First-principles data

[r²SCAN] Cs3Cu8Se6 (C2/m): imaginary part of the interband dielectric function at 3 eV = 4.3, imaginary part of the interband dielectric function at 5 eV = 5.7
[r²SCAN] SrPdCd2 (Cmcm): imaginary part of the interband dielectric function at 0.5 eV = 46, imaginary part of the interband dielectric function at 0.75 eV = 40, imaginary part of the interband dielectric function at 1 eV = 39, imaginary part of the interband dielectric function at 1.25 eV = 32, imaginary part of the interband dielectric function at 1.5 eV = 20, imaginary part of the interband dielectric function at 2 eV = 11